{"compound": "Cu6Zn", "space_group": "R-3", "method": "r²SCAN", "magnitude of e²qQ/h at the Zn site [MHz]": 2.73, "highest ν_NQR(Zn) [MHz]": 0.819}
{"compound": "Ir2NiSc3Sn3", "space_group": "P-62m", "method": "r²SCAN", "magnitude of e²qQ/h at the Ni site [MHz]": 17.8, "highest ν_NQR(Ni) [MHz]": 8.92, "Sn-site V_zz [×10²¹ V/m²]": 12.5, "EFG asymmetry (Sn)": 0.67}
{"compound": "B2Co2N3Y3", "space_group": "I4/mmm", "method": "r²SCAN", "magnitude of e²qQ/h at the B site [MHz]": 0.737, "highest ν_NQR(B) [MHz]": 0.368}
{"compound": "Cl6NaNpRb", "space_group": "P-31c", "method": "r2SCAN+U", "magnitude of e²qQ/h at the Na site [MHz]": 0.330, "highest ν_NQR(Na) [MHz]": 0.165, "Cl-site V_zz [×10²¹ V/m²]": 4.99, "EFG asymmetry (Cl)": 0.40, "magnitude of e²qQ/h at the Cl site [MHz]": 9.86, "highest ν_NQR(Cl) [MHz]": 5.06}